## Zr3Fe4Ge4 in Immm
DFT-r2SCAN results
net magnetic moment: 0.00 μB per formula unit

## WReC in P6_3mc
DFT-r2SCAN results
net magnetic moment: 0.00 μB per formula unit

## Hf2ZrCr2N5 in I4/mmm
DFT-PBE results
remark: another spin order may be lower
net magnetic moment: 5.39 μB per formula unit

## Bi4Se5 in P4/mmm
r2SCAN+rVV10 results
net magnetic moment: 0.00 μB per formula unit

## Y2CS in R-3m
DFT-r2SCAN results
net magnetic moment: 0.00 μB per formula unit

## rhodochrosite (MnCO3)
DFT-r2SCAN results
net magnetic moment: 0.00 μB per formula unit

## Hf8N8Te9 in R-3m
DFT-r2SCAN results
net magnetic moment: 0.00 μB per formula unit

## Ni3(O2)4 in R-3
DFT-r2SCAN results
net magnetic moment: 1.16 μB per formula unit

## FeCoPtNi in Pmmm
DFT-r2SCAN results
net magnetic moment: 6.02 μB per formula unit

## CuFeCl4 in Cmmm
AM05 results
remark: doubtful: it relaxed to a cell whose proportions differ from the given one's by over 8%; another spin order may be lower
net magnetic moment: 4.39 μB per formula unit

## TlSc4S3 in P6_3/mmc
DFT-r2SCAN results
net magnetic moment: 0.00 μB per formula unit

## YFeAl4 in P2_1/m
DFT-r2SCAN results
net magnetic moment: 0.00 μB per formula unit

## RbHTe in P63mc
DFT-r2SCAN results
net magnetic moment: 0.00 μB per formula unit

## Co2B in I4/mcm
DFT-PBE results
net magnetic moment: 1.70 μB per formula unit

## Ag3CuS3 in P21/m
DFT-r2SCAN results
net magnetic moment: 0.00 μB per formula unit

## Na2AuAs in Cmcm
DFT-PBE results
net magnetic moment: 0.00 μB per formula unit